[PET-OMAD-S (machine-learned potential)] LaYSe3 [Fdd2]: unit cell volume (80 atoms) = 2488 Å³
[r²SCAN] BaAs2O6 [P4132]: unit cell volume = 474.1 Å³, number of atoms in the cell = 36